Simulation summary

[r2SCAN+rVV10] HfNaON in P21/m: total magnetic moment = 0.00 μB per formula unit
[PBE] AlSrSiN3 in Cc: total magnetic moment = 0.00 μB per formula unit